Simulation summary

AsCl5Mg4 (C2/m)
functional: r²SCAN+rVV10
unit cell volume (20 atoms): 433.6 Å³